Crystal	Space group	Theory	Result
GeZr2C2Sn	No. 119	r²SCAN	unit-cell volume 233.0 Å³; number of atoms in the cell 12
ordered Hf0.5Ti0.5Ge	No. 59	PET-OMat-S (machine-learned potential)	unit-cell volume (8 atoms) 140.6 Å³; volume per atom 17.58 Å³
ScGa	P21/m	r²SCAN	unit-cell volume 79.64 Å³; number of atoms in the cell 4
ZnSnS2	No. 115	PET-OMat-S (machine-learned potential)	unit-cell volume 105.9 Å³; number of formula units Z 1; volume per atom 26.48 Å³
NbTaLiNaO6	No. 146	MACE-MPA-0 (machine-learned potential)	unit-cell volume (hexagonal axes) 378.2 Å³; number of formula units Z 3
Si7C	No. 156	PBEsol	unit-cell volume 139.7 Å³; number of atoms in the cell 8; volume per atom 17.47 Å³
SrLi4Se2Cl2	No. 123	PET-MAD-S 1.6 (machine-learned potential)	unit-cell volume (9 atoms) 216.2 Å³
Sr4NiO5	Cmcm	r2SCAN+U	unit-cell volume (Z = 4) 634.8 Å³
Ni2IrTiGe2	No. 99	HSE06	unit-cell volume 80.46 Å³; number of atoms in the cell 6
NaBiS2 (sodium bismuth sulfide)	No. 166	vdW-DF-cx	unit-cell volume (hexagonal axes) 290.0 Å³; number of atoms in the cell 12
CsZnSbBr4Cl2	C2	SCAN+rVV10	unit-cell volume (18 atoms) 638.9 Å³
Au2Ca2AsP	No. 156	optB88-vdW	unit-cell volume 132.0 Å³; number of atoms in the cell 6
Al3GaNb2	No. 166	PET-MAD-S 1.6 (machine-learned potential)	unit-cell volume (hexagonal axes) 278.7 Å³; number of formula units Z 3
AlIn4As2Sb3	No. 8	r2SCAN+rVV10	unit-cell volume 613.4 Å³; number of atoms in the cell 20
PtSeTe	No. 156	PBEsol	unit-cell volume (3 atoms) 65.50 Å³
beta-indium monoselenide	No. 194	r2SCAN+D3(BJ)-ATM	unit-cell volume 239.0 Å³; number of formula units Z 4
D022-Ni3Ti	-	MACE-MPA-0 (machine-learned potential)	unit-cell volume (Z = 2) 95.82 Å³
Mg3H2O2	No. 166	r2SCAN+rVV10	unit-cell volume (hexagonal axes) 203.7 Å³; number of atoms in the cell 21
monoclinic Li2ZrO3	C2/c	r2SCANh	unit-cell volume (24 atoms) 241.2 Å³
MgPd6In	P4/mmm	rev-vdW-DF2	unit-cell volume (8 atoms) 127.2 Å³; volume per atom 15.90 Å³
AlTeSe	No. 1	LDA	unit-cell volume (6 atoms) 144.0 Å³
Ga4InRh5	No. 123	r²SCAN	unit-cell volume 141.3 Å³; number of formula units Z 1
AgGaS2 (silver gallium sulfide)	No. 156	PET-OMat-S (machine-learned potential)	unit-cell volume (Z = 1) 77.82 Å³
Pd8Al	I4/mmm	r²SCAN	unit-cell volume 265.6 Å³; number of formula units Z 2; volume per atom 14.76 Å³